Simulation summary

r²SCAN+rVV10 gives BaRu2Sb2 (space group I4/mmm, #139) a states at the Fermi level per eV per atom of its element (Ba 5d) of 0.16, a states at the Fermi level per eV per atom of its element (Ru 4d) of 0.40, a states at the Fermi level per eV per atom of its element (Sb 5s) of 0.040 and a states at the Fermi level per eV per atom of its element (Sb 5p) of 0.22.
r²SCAN predicts that fluoride garnet Na3Li3In2F12 (at 300 K) has a frequency below which heat is carried (50%) of 36 cm-1 and a frequency below which heat is carried (90%) of 403 cm-1.
BEEF-vdW gives V6O13 (space group C2/m, #12) a formation energy of -2.34 eV/atom. In the lab, V6O13 (C2/m) shows a formation enthalpy of -1062 kcal/mol (298 K).
r²SCAN+U gives Zn2Mn2Nb2O9 (space group P-3c1, #165) a net magnetic moment of 0.00 μB/atom.
HSE predicts that Cl on O's site in witherite (BaCO3) (space group Pnma) (site 4c at 0.09 0.25 0.6) has a transition level above valence band (+1/0) of 3.14 eV, a transition level below conduction band (+1/0) of 3.13 eV, a transition level above valence band (0/-1) of 3.73 eV and a transition level below conduction band (0/-1) of 2.54 eV.
r²SCAN gives Sr3Ag4Sn4 (space group Immm) a formation energy of -0.41 eV/atom.
r²SCAN+rVV10 gives rock salt EuTe a magnetisation of 1.18 T and a spin polarisation at Fermi level of 99 %.
r²SCAN predicts that IrPd3Sn4 (space group Pm, #6) has a volume of 19.2 Å³/atom.
r²SCAN predicts that Ag3Zn2Ga (space group Cmcm) has an interband ε2 (3 eV) of 6.9 and an interband ε2 (5 eV) of 3.1.
r²SCAN and r²SCAN+rVV10 gives ZnGa2Te2S2 (space group P1, #1) (remark: signs depend on the cell's orientation) an electrons' part of the Pockels coefficient (r52) of 3.52 pm/V, an electrons' part of the Pockels coefficient (r63) of 3.66 pm/V, an electrons' part of the Pockels coefficient (r41) of 3.29 pm/V, an electrons' part of the Pockels coefficient (r43) of 1.33 pm/V, an electrons' part of the Pockels coefficient (r32) of 1.24 pm/V and an electrons' part of the Pockels coefficient (r22) of 0.86 pm/V.
r²SCAN+rVV10 predicts that the cubic zinc sulfide (110)/tetragonal copper gallium diselenide (110) heterojunction has a valence offset (film less substrate) of -1.39 eV.
r²SCAN predicts that Sc3Rh2In4 (space group P-6) has a states at the Fermi level of 0.45 per eV per atom.
GGA-PBEsol gives LiSr2AuO4 (space group P4/mmm, #123) a bulk modulus of 97 GPa.
HSE06+D3(BJ) predicts that TiSnPtS6 (space group P3m1, #156) (on the lattice of HfSnPtS6) has a calculated band gap of 0.89 eV.
r²SCAN+SOC gives n-type carriers in BaMoO4 (space group I41/amd, #141) a highest power factor over relaxation time (300 K) of 4.2 ×10¹⁰ W/(m K² s), a highest power factor over relaxation time (600 K) of 11 ×10¹⁰ W/(m K² s) and a highest power factor over relaxation time (900 K) of 17 ×10¹⁰ W/(m K² s).
r²SCAN+rVV10 with HSE06 band edges predicts that the hexagonal praseodymium(0001)/cubic ceria(111) interface (remark: this method failed a lab check: a barrier's change between two metals on one substrate; 4f levels left out) has an electron barrier of 0.71 eV and a hole barrier of 2.77 eV.
r²SCAN+rVV10 predicts that ZrNi4Zn (space group F-43m, #216) has a calculated band gap of 0.00 eV.
r²SCAN predicts that Y5Ga2As (space group I4/mcm, #140) has a states at the Fermi level per eV per atom of its element (Y 4d) of 0.82, a states at the Fermi level per eV per atom of its element (Ga 4s) of 0.021, a states at the Fermi level per eV per atom of its element (Ga 4p) of 0.25, a states at the Fermi level per eV per atom of its element (As 4s) of 0.014 and a states at the Fermi level per eV per atom of its element (As 4p) of 0.065.
HSE gives B2 NiAl (space group Pm-3m) (+4.5% shear strain between [110] and [001]) a calculated band gap of 0.00 eV. In experiments on unstrained NiAl (CsCl structure, Pm-3m), the band gap is 0 eV (metallic, no gap).
r²SCAN gives La2Cu4Ge3Si (space group P-4m2, #115) a field gradient Vzz (La) of 4.06 ×10²¹ V/m², a field gradient's asymmetry (La) of 0.16, a quadrupole coupling size (La) of 20.2 MHz, a highest NQR line (La) of 4.33 MHz, a field gradient Vzz (Si) of -4.85 ×10²¹ V/m² and a field gradient's asymmetry (Si) of 0.00.
r²SCAN+rVV10 predicts that a-BCN (atomic ratio B:C:N = 47:7:46, density 3.114 g/cm³) (remark: a learned potential made the glass; the glass is under strong stress; this method failed its lab check; its conductivities tend to be low) has a Allen-Feldman thermal conductivity (100 K) of 0.486 W/(m K), a Allen-Feldman thermal conductivity (150 K) of 0.942 W/(m K), a Allen-Feldman thermal conductivity (200 K) of 1.43 W/(m K), a Allen-Feldman thermal conductivity (250 K) of 1.87 W/(m K), a Allen-Feldman thermal conductivity (400 K) of 2.84 W/(m K) and a Allen-Feldman thermal conductivity (500 K) of 3.23 W/(m K).
r²SCAN+rVV10 predicts that Cr3MoSe8 (space group Pm) (remark: metallic, and in good metals electrons carry most of the heat) has a bulk over shear modulus of 1.62, a longitudinal sound speed of 3.50 km/s, a transverse sound speed of 2.04 km/s, a mean sound speed of 2.26 km/s, a Debye temperature of 247 K and a minimum lattice thermal conductivity of 0.57 W/(m K).
LDA+U gives Sr2NiPtO6 (space group P-3m1) (on the lattice of Ba2NiPtO6) (remark: doubtful) a hole mass (harmonic mean over directions) of 2.140 m_e.
r²SCAN+D3(BJ) gives C18H10Te2 (space group P21/c, #14) a mean electron effective mass of 3.49 m_e.
HSE gives PbAl2S4 (space group I422, #97) a complexity factor of the electrons in HSE06 of 1, an electron mass in HSE06, in the lightest direction of 0.31 mₑ, an electron mass in HSE06, in the heaviest direction of 0.32 mₑ, a least vertical distance from the electrons' band to the next, near its edge, in HSE06 of 0.63 eV, an assured complexity factor of the electrons in HSE06 of 1 and an assured density-of-states mass of the electrons in HSE06 of 0.30 mₑ.
r²SCAN gives LaFe12B6 (space group R-3m, #166) a mean Bader charge (La) of 1.54 e, a mean Bader charge (Fe) of 0.27 e and a mean Bader charge (B) of -0.80 e.
r²SCAN+U gives CsLaCuO3 (space group C2/m, #12) a mean Bader basin volume (Cs) of 32.1 Å³, a mean Bader basin volume (La) of 18.4 Å³, a mean Bader basin volume (Cu) of 12.3 Å³ and a mean Bader basin volume (O) of 13.9 Å³.
r²SCAN predicts that DyIr2B2 (space group Fddd, #70) has a nearest neighbours (Ir–B) of 2.07 Å and a nearest neighbours (Dy–B) of 2.96 Å.
r²SCAN gives Pd3Au3In (space group R-3m) a states at the Fermi level of 0.27 per eV per atom.
r²SCAN gives KMgPO4 (space group P21/c, #14) a bulk over shear modulus of 2.18, a longitudinal sound speed of 5.68 km/s, a transverse sound speed of 3.03 km/s, a mean sound speed of 3.39 km/s, a Debye temperature of 411 K and a minimum lattice thermal conductivity of 1.1 W/(m K).
r²SCAN predicts that Zr4AuZnC2 (space group P-6m2, #187) has a nearest neighbours (Zr–C) of 2.30 Å, a nearest neighbours (Zr–Au) of 2.95 Å and a nearest neighbours (Zr–Zn) of 3.00 Å.
PET-OMAD-S (machine-learned potential) predicts that Ag2ZnSiSSe3 (space group Cc) has a formation energy of -0.37 eV/atom.